Computed values

formula & case & theory & r2SCAN phonon-limited temperature coefficient of resistivity α at 300 K with any correction for spin-orbit coupling [% per K] \\
\hline
AlB2-type ThSi2 & spin-orbit: if heavy & Ziman's formula (on r²SCAN's electron-phonon coupling, with PBEsol's spin-orbit correction) & 0.391 \\